Computed values

PET-OMAD-S (machine-learned potential) run on monoclinic Pd1 Pt1 Te4 in P21/c finished: cell volume = 286.0 Å³, number of formula units Z = 2
PBE+D3(BJ) run on monoclinic As4 S3 Se3 in Cm finished: unit cell volume = 434.4 Å³, number of formula units Z = 2, volume per atom = 21.72 Å³
SevenNet-0 (machine-learned potential) run on Al4BAs5 in R3m finished: volume of the unit cell (hexagonal axes, 30 atoms) = 644.9 Å³
PBEsol run on orthorhombic Ba4 Cu1 F4 Fe1 O4 in Cmmm finished: volume of the unit cell = 443.7 Å³, number of formula units Z = 2, volume per atom = 15.85 Å³
r²SCAN+SOC run on tetragonal Be1 Cu2 Ge1 Te4 in I-42m finished: cell volume = 411.7 Å³, number of atoms in the cell = 16
r2SCAN run on Sr2ZrReO6 in I4/m finished: unit cell volume = 265.2 Å³, number of formula units Z = 2
r2SCAN run on BaCaPd4Si4 in C2 finished: cell volume = 417.4 Å³, number of atoms in the cell = 20
r2SCAN run on tetragonal Fe1 Ir2 Ti3 in P4/mmm finished: volume of the conventional unit cell (Z = 1) = 85.04 Å³